DFT (r2SCAN) predicts that NdW6Si2 (I4/mmm) has a unit-cell volume of 320.0 Å³, a number of formula units Z of 2 and a volume per atom of 17.78 Å³.